In2P4SnZn [I-42m], (101) face, half a layer of Zn termination above P
functional: DFT-r2SCAN
surface energy σ: 0.9 J/m2

AsCNbTi [P-3m1], nitrogen-for-carbon substitution (NC) (next to 6 Nb), 1 out of 8
functional: AM05
average DOS within approximately ±0.4 eV of the Fermi level: 0.303 states/eV per atom

ScHfFeIr [F-43m]
functional: DFT-r2SCAN
interband contribution to ε2 at 0.5 eV: 41
interband contribution to ε2 at 0.75 eV: 45
interband contribution to ε2 at 1 eV: 32
interband contribution to ε2 at 1.25 eV: 21
interband contribution to ε2 at 1.5 eV: 18
interband contribution to ε2 at 2 eV: 18

RuB [P63/mmc]
functional: DFT-r2SCAN
free-carrier plasma energy without interband screening: 5.71 eV
smallest principal value of unscreened ħω_p: 2.85 eV
lowest plasmon energy: 1.45 eV
interband absorption onset energy: 0.49 eV
energy width of the transparent range above the plasmon: 0.00 eV
fraction of incident sunlight absorbed by an opaque specimen: 49 %

Ra4CaS5 [R-3m]
functional: r2SCAN+rVV10
electron band mass: 0.47 m_e

CdZn4STe4 [I-4]
functional: DFT-r2SCAN
remark: without LO-TO splitting
top zone-centre optical mode: 277 cm-1

La3ScO6 [R-3], at 300 K
functional: DFT-r2SCAN
phonon thermal conductivity along the a axis: 5.6 W m⁻¹ K⁻¹
κ_lat (b axis): 5.6 W m⁻¹ K⁻¹
lattice part of the thermal conductivity along c: 4.9 W m⁻¹ K⁻¹

Ag2Ba8Pt3 [C2/m]
functional: DFT-r2SCAN
stiffness coefficient c11: 27.8 GPa
stiffness coefficient c12: 12.7 GPa
stiffness coefficient c13: 14.2 GPa
stiffness coefficient c22: 31.7 GPa
stiffness coefficient c23: 15.6 GPa
stiffness coefficient c33: 32.9 GPa

CaIn6Ni4 [P-6m2]
functional: DFT-r2SCAN
volume per atom: 19 Å3/atom

amorphous In7Te24Se69
functional: r2SCAN+rVV10
remark: a learned potential made the glass
isochoric specific heat capacity from harmonic phonons at 500 K: 0.264 J/(g K)
isochoric specific heat capacity from harmonic phonons at 600 K: 0.265 J/(g K)

Al3BaIr2 [Cmcm]
functional: DFT-r2SCAN
interband contribution to ε2 at 0.5 eV: 51
interband contribution to ε2 at 0.75 eV: 52
interband contribution to ε2 at 1 eV: 34
interband contribution to ε2 at 1.25 eV: 29
interband contribution to ε2 at 1.5 eV: 20
interband contribution to ε2 at 2 eV: 11

SSeZr2 [Imma]
functional: DFT-r2SCAN
volume per atom: 19 Å3/atom

ZrGe [Pnma]
functional: DFT-r2SCAN
% change in a per 1% change in cell volume: 0.34
percent change in lattice parameter b per 1% change in volume: 0.36
percent change in lattice parameter c per 1% change in volume: 0.30

Sb2Te3 [P-3m1], +3% uniaxial strain along [1-100]
functional: HSE06+D3
average lateral strain: -0.766 %

Hf2N2O [I4/mmm], (100) face, Hf2N2O termination above Hf2N2O, from the bulk band edges
functional: DFT-r2SCAN
surface ionization potential (IP): 5.0 eV

C4H8N2O4 [C2/m], pressurized to 6 GPa
functional: MN12-SX
calculated smallest valence-to-conduction band gap at the same k-point: 4.750 eV